DFT results

Q: What does r2SCAN+rVV10 give for NbS2 (R-3m)?
A: The interband ε2 (0.5 eV) is 1.0, the interband ε2 (0.75 eV) is 4.9, the interband ε2 (1 eV) is 11, the interband ε2 (1.25 eV) is 11, the interband ε2 (1.5 eV) is 10 and the interband ε2 (2 eV) is 5.5.

Q: What does DFT (r2SCAN) give for Rb4CdV5O15Cl (P4)?
A: The strongest infrared line is 685 cm-1, the strongest infrared line's intensity is 8499 km/mol, the total infrared intensity is 23352 km/mol and the highest polar longitudinal frequency is 1052 cm-1.

Q: What does r2SCAN+U give for Ag4NiCo2MnO8 (P2/m) (remark: the magnetic order is undecided)?
A: The net magnetic moment is 0.06 μB/atom.

Task: estimate the G0W0 from r2SCAN (with r2SCAN's spin-orbit coupling added) result for Li8PbBi2ZnO12 (P2).
Answer: calculated least direct gap by G0W0 with spin-orbit coupling 2.40 eV and calculated excess of the least direct gap over the band gap by G0W0 with spin-orbit coupling 0.00 eV